{"formula": "Co1 Mn4 Ta5", "sg": "P4/mmm, tetragonal", "xc": "PBEsol+SOC", "density of states within about 0.2 eV of the Fermi energy [states/eV per atom]": 0.446, "max. atomic spin moment ms [Bohr magnetons]": 1.175, "largest orbital moment magnitude on any atom [Bohr magnetons]": 0.092}
{"formula": "Ba2Au3Pb4As", "sg": "P-4m2", "xc": "r2SCAN+SOC", "remark": "doubtful", "density of states within about 0.2 eV of the Fermi energy [states/eV per atom]": 0.445}
{"formula": "Al1 V2", "sg": "I4/mmm, tetragonal", "xc": "HSE06 hybrid DFT", "density of states within about 0.2 eV of the Fermi energy [states/eV per atom]": 0.492, "average Fermi velocity [10⁵ m/s]": 4.566, "arithmetic mean of the Voigt and Reuss shear moduli [GPa]": 106.0, "VRH Young's modulus [GPa]": 262.3, "C11 [GPa]": 286.9, "C12 [GPa]": 134.3}
{"formula": "Pd1 Ta1", "sg": "P4/nmm, tetragonal", "case": "-2% uniaxial strain parallel to [100]", "xc": "HSE06 hybrid DFT", "density of states within about 0.2 eV of the Fermi energy [states/eV per atom]": 0.359, "average Fermi velocity [10⁵ m/s]": 6.829}
{"formula": "Co3 Cu1 Ta1 Ti1", "sg": "R3m, rhombohedral", "xc": "r2SCAN+rVV10", "remark": "doubtful: the cells may be in different spin or electronic states, so their differences needn't come from the stated change", "density of states within about 0.2 eV of the Fermi energy [states/eV per atom]": 1.119}
{"formula": "Ga2 La1 Pt1", "sg": "Cmmm, orthorhombic", "xc": "rMS-RPBEl", "density of states within about 0.2 eV of the Fermi energy [states/eV per atom]": 0.535}
{"formula": "La3 Rh1 Se2", "sg": "I4/mmm, tetragonal", "xc": "GGA-PBEsol", "density of states within about 0.2 eV of the Fermi energy [states/eV per atom]": 0.834, "arithmetic mean of the Voigt and Reuss shear moduli [GPa]": 31.95, "VRH Young's modulus [GPa]": 83.50, "C11 [GPa]": 97.50, "C12 [GPa]": 66.55, "C13 [GPa]": 40.52}
{"formula": "Ga1 Ir7", "sg": "Fm3̄m, cubic", "xc": "r2SCAN+rVV10", "density of states within about 0.2 eV of the Fermi energy [states/eV per atom]": 0.831}
{"formula": "Li2 Sn1 Zn1", "sg": "F4̄3m, cubic", "xc": "GGA-PBEsol", "density of states within about 0.2 eV of the Fermi energy [states/eV per atom]": 0.094, "arithmetic mean of the Voigt and Reuss shear moduli [GPa]": 28.50, "VRH Young's modulus [GPa]": 71.31, "C11 [GPa]": 65.00, "C12 [GPa]": 39.08, "C44 [GPa]": 47.95}
{"formula": "Eu1 Ni1 Pb3", "sg": "I4mm, tetragonal", "xc": "r2SCAN meta-GGA", "density of states within about 0.2 eV of the Fermi energy [states/eV per atom]": 0.463, "spin polarization around the Fermi energy [%]": 20.41, "max. atomic spin moment ms [Bohr magnetons]": 6.559}
{"formula": "In3 Mg2 Pd2", "sg": "C2/m, monoclinic", "case": "(110) face, thickness t = 7.8 Å", "xc": "r2SCAN+SOC", "density of states within about 0.2 eV of the Fermi energy [states/eV per atom]": 0.391}
{"formula": "Hf2 Se3 Te1", "sg": "P3m1, trigonal", "case": "-2.25% uniaxial strain parallel to [11̄00]", "xc": "rVV10", "density of states within about 0.2 eV of the Fermi energy [states/eV per atom]": 0.205, "strain energy [meV/atom]": 3.844, "uniaxial normal stress (compression negative) [GPa]": -1.919}
{"formula": "Au2 In3 Sb1", "sg": "R3m, rhombohedral", "xc": "r2SCAN meta-GGA", "density of states within about 0.2 eV of the Fermi energy [states/eV per atom]": 0.353, "Drude plasma energy ħω_p averaged over directions [eV]": 5.842, "Drude plasma frequency for light polarized in the basal plane [eV]": 5.782, "ωp ∥ c [eV]": 5.960, "ρ0λ averaged over transport directions [10⁻¹⁶ Ω m²]": 14.49, "(ρλ)_ab [10⁻¹⁶ Ω m²]": 14.70}
{"formula": "Cu7GaSi2", "sg": "I4/mmm", "case": "(100) surface, 4.0 Å film", "xc": "HSE06 hybrid DFT", "density of states within about 0.2 eV of the Fermi energy [states/eV per atom]": 0.248}
{"formula": "C1 N2 Sn1", "sg": "R3̄m, rhombohedral", "case": "in the ZnCN₂ lattice", "xc": "vdW-DF3-opt1", "density of states within about 0.2 eV of the Fermi energy [states/eV per atom]": 0.151, "average Fermi velocity [10⁵ m/s]": 6.550}
{"formula": "S4 Te2 Ti3", "sg": "P3̄m1, trigonal", "xc": "rev-vdW-DF2", "density of states within about 0.2 eV of the Fermi energy [states/eV per atom]": 0.415}
{"formula": "Mg4AgGa5", "sg": "P4/mmm", "case": "(110) surface, 8.5 Å film", "xc": "r2SCAN meta-GGA", "density of states within about 0.2 eV of the Fermi energy [states/eV per atom]": 0.367}
{"formula": "Mo1 V1", "sg": "Pm3̄m, cubic", "xc": "TM", "density of states within about 0.2 eV of the Fermi energy [states/eV per atom]": 0.721, "average Fermi velocity [10⁵ m/s]": 6.338}
{"formula": "Os2 Sc1", "sg": "Fd3̄m, cubic", "xc": "GGA-PBEsol", "density of states within about 0.2 eV of the Fermi energy [states/eV per atom]": 0.970, "arithmetic mean of the Voigt and Reuss shear moduli [GPa]": 48.85, "VRH Young's modulus [GPa]": 137.6, "C11 [GPa]": 275.7, "C12 [GPa]": 238.8, "C44 [GPa]": 91.57}
{"formula": "Al1 As2 Bi2 In3", "sg": "P3m1, trigonal", "case": "in the In₃AlAs₂Sb₂ lattice", "xc": "vdW-DF-cx", "density of states within about 0.2 eV of the Fermi energy [states/eV per atom]": 0.136}
{"formula": "B1 Se1 V1", "sg": "R3̄m, rhombohedral", "xc": "HSEsol", "density of states within about 0.2 eV of the Fermi energy [states/eV per atom]": 0.204}
{"formula": "Ni6Zn2Ge", "case": "(10-10) film, about 12 Å thick (on the ordered crystal's own axes), with Pt for the outermost Ni", "xc": "HSE06 hybrid DFT", "density of states within about 0.2 eV of the Fermi energy [states/eV per atom]": 0.455}
{"formula": "VFe2Pd6", "sg": "Fmmm", "case": "-3% uniaxial strain along [001]", "xc": "GGA-PBEsol", "remark": "doubtful", "density of states within about 0.2 eV of the Fermi energy [states/eV per atom]": 0.785, "spin polarization around the Fermi energy [%]": -45.01, "max. atomic spin moment ms [Bohr magnetons]": 2.863, "strain energy [meV/atom]": 5.145, "uniaxial normal stress (compression negative) [GPa]": -3.882}
{"formula": "CrB-type niobium monoboride", "sg": "Cmcm, orthorhombic", "xc": "OFR2", "density of states within about 0.2 eV of the Fermi energy [states/eV per atom]": 0.238, "average Fermi velocity [10⁵ m/s]": 5.869}